At the CAM-B3LYP level, CdO [I4/m, No. 87] shows a lowest zone-centre optic mode frequency (negative when imaginary) of 45.27 cm-1. At the GGA-PBEsol level, β-Ga2O3 [C2/m, No. 12] (ε_[010] = +2%, uniaxial) shows a lowest zone-centre optic mode frequency (negative when imaginary) of 104.9 cm-1, an orientation-averaged phonon thermal conductivity at 300 K of 13.86 W/mK and an average lattice thermal conductivity of the isotopically pure crystal at 300 K of 13.97 W/mK. Measurements on unstrained Ga2O3 (β, C2/m) find a thermal conductivity of 21 W/(m K). According to rVV10, SnGeSc2S5 [R3m] has a lowest zone-centre optic mode frequency (negative when imaginary) of 27.47 cm-1. According to MACE-MPA-0 (machine-learned potential), LaAuGaAl2 [Imm2] has a lowest zone-centre optic mode frequency (negative when imaginary) of 57.77 cm-1. According to GGA-PBEsol, CaAu2AgZn2 [P-3m1, No. 164] (ε_biax = -2% in the (0001) plane) has a lowest zone-centre optic mode frequency (negative when imaginary) of 62.90 cm-1. According to PET-OMat-S+D3(BJ) (machine-learned potential), Mn2CoAl [F-43m] has a lowest zone-centre optic mode frequency (negative when imaginary) of 244.4 cm-1. According to r2SCAN meta-GGA, Fe3PtN [Pm-3m, No. 221] has a lowest zone-centre optic mode frequency (negative when imaginary) of 146.0 cm-1. According to PET-MAD-S 1.6 (machine-learned potential), NbMoSi [Ima2, No. 46] has a lowest zone-centre optic mode frequency (negative when imaginary) of 148.4 cm-1. At the r2SCAN meta-GGA level, LiTl4Br3I2 [C2/m, No. 12] shows a lowest zone-centre optic mode frequency (negative when imaginary) of -120.9 cm-1, an ε_∞ (isotropic average) of 4.543 and a n_avg (long-wavelength limit, mean over directions) of 2.131. According to HSE06 hybrid DFT, K2CdSnBi2 [P3m1, No. 156] has a lowest zone-centre optic mode frequency (negative when imaginary) of 17.18 cm-1. At the r2SCAN meta-GGA level, Hf5Fe4Au [P4/mmm] shows a lowest zone-centre optic mode frequency (negative when imaginary) of 37.80 cm-1. At the GFN1-xTB (tight binding) level, In3AlNAs3 [Pmm2, No. 25] (P = 2 GPa) (remark: doubtful: it relaxed to a cell whose proportions differ from the given one's by over 8%) shows a lowest zone-centre optic mode frequency (negative when imaginary) of -40.74 cm-1. According to r2SCAN meta-GGA, Cd4Se3Te [Pmm2, No. 25] has a lowest zone-centre optic mode frequency (negative when imaginary) of 34.59 cm-1, an orientation-averaged phonon thermal conductivity at 300 K of 4.832 W/mK and an average lattice thermal conductivity of the isotopically pure crystal at 300 K of 4.894 W/mK. According to PBEsol+D3(BJ), SrMg2As2 [I4/mmm, No. 139] has a lowest zone-centre optic mode frequency (negative when imaginary) of 73.28 cm-1, an absorption edge at α = 10 μm⁻¹ of 1.750 eV, a reflectance R at λ = 589 nm of 45.14 %, a RI at 589 nm of 4.378, an absorption index k at 589 nm of 1.731 and a RI at 193 nm of 0.947. According to r²SCAN+D3(BJ)-ATM, MgCd5S2Te4 [P3m1, No. 156] has a lowest zone-centre optic mode frequency (negative when imaginary) of 19.29 cm-1. At the GGA-PBEsol level, In2GaAl2P5 [I-4m2, No. 119] (sheared by +2.25% between the [110] and [001] axes) shows a lowest zone-centre optic mode frequency (negative when imaginary) of 58.17 cm-1, an ε_∞ (isotropic average) of 9.834 and a n_avg (long-wavelength limit, mean over directions) of 3.136. According to GGA-PBEsol, LiMg2AlTe4 [I-42m] (at 1.5 GPa) has a lowest zone-centre optic mode frequency (negative when imaginary) of 42.59 cm-1, an ε_∞ (isotropic average) of 5.955, a n_avg (long-wavelength limit, mean over directions) of 2.440 and a birefringence Δn (n_e − n_o) of 0.028. According to PET-OMAD-S (machine-learned potential), KMgRhCl6 [P312] has a lowest zone-centre optic mode frequency (negative when imaginary) of 67.88 cm-1. According to GGA-PBEsol, IrPd3 [Pm-3m, No. 221] has a lowest zone-centre optic mode frequency (negative when imaginary) of 143.3 cm-1, a λ of 0.317 and an electron MFP at 300 K of 8.024 nm. According to SG4, Pt6GaSb [Fm-3m, No. 225] has a lowest zone-centre optic mode frequency (negative when imaginary) of -50.79 cm-1. According to r2SCAN meta-GGA, CoNi5 [P4/mmm] has a lowest zone-centre optic mode frequency (negative when imaginary) of 113.9 cm-1. At the PET-OMAD-S (machine-learned potential) level, CdIn5 [P4/mmm, No. 123] shows a lowest zone-centre optic mode frequency (negative when imaginary) of 25.19 cm-1. According to r2SCAN meta-GGA, Hg3SeTe2 [P3m1, No. 156] has a lowest zone-centre optic mode frequency (negative when imaginary) of 17.04 cm-1. At the GGA-PBEsol level, ScKTe2 [P-421m, No. 113] shows a lowest zone-centre optic mode frequency (negative when imaginary) of -87.80 cm-1. According to GGA-PBEsol, Ta3Pd [Pm-3n, No. 223] has a lowest zone-centre optic mode frequency (negative when imaginary) of 83.18 cm-1, a λ of 1.159 and an electron MFP at 300 K of 1.678 nm. According to HSE06 hybrid DFT, Y2BiO2 [I4/mmm, No. 139] has a lowest zone-centre optic mode frequency (negative when imaginary) of 58.54 cm-1. At the HSE06 hybrid DFT level, LiMoOsAl [F-43m, No. 216] (ε_biax = -2.4% in the (001) plane) shows a lowest zone-centre optic mode frequency (negative when imaginary) of 179.9 cm-1. According to r2SCAN meta-GGA, CaHfO3 [C2/m, No. 12] has a lowest zone-centre optic mode frequency (negative when imaginary) of 114.4 cm-1, an ε_∞ (isotropic average) of 3.640 and a n_avg (long-wavelength limit, mean over directions) of 1.908. At the rVV10 level, AuBr [C2/m, No. 12] (lattice parameters set to AuI values) shows a lowest zone-centre optic mode frequency (negative when imaginary) of 45.93 cm-1. At the rVV10 level, PtS2Cl6 [P-1, No. 2] (P = 2 GPa) shows a lowest zone-centre optic mode frequency (negative when imaginary) of 65.78 cm-1. According to MACE-MPA-0+D3(BJ) (machine-learned potential), LiSr2AgO4 [P4/mmm, No. 123] has a lowest zone-centre optic mode frequency (negative when imaginary) of 96.16 cm-1. At the HSE06 hybrid DFT level, LiRuF6 [P312, No. 149] (ε_biax = +2.4% in the (0001) plane) shows a lowest zone-centre optic mode frequency (negative when imaginary) of 105.1 cm-1.